DFT results

La$_3$Y$_3$In$_2$GaGe$_3$ [C2]
functional: r2SCAN
average nearest-neighbor distance around Ga (CN = 2): 2.653 angstrom
average nearest-neighbor distance around In (CN = 2): 2.796 angstrom

LaY$_3$(BO$_3$)$_4$ [R32], p-type carriers
functional: HSE06 with spin–orbit coupling
maximum power factor divided by relaxation time at 300 K: 4.9 ×10¹⁰ W/(m K² s)
maximum power factor divided by relaxation time at 600 K: 14 ×10¹⁰ W/(m K² s)
maximum power factor divided by relaxation time at 900 K: 20 ×10¹⁰ W/(m K² s)

FrAmS$_2$ [R$\bar{3}$m]
functional: r2SCAN+rVV10
reflectance (λ = 450 nm): 18 %
reflectance (λ = 550 nm): 21 %
reflectance (λ = 633 nm): 21 %
reflectance (λ = 650 nm): 20 %

4H-SiC [P63mc], C on Si's site next to interstitial O
functional: r2SCAN
remark: C_Si–O_i can rearrange into a lower defect; at or just beyond a band edge in HSE06
charge-state transition level (0/-2) referenced to the VBM: 2.72 eV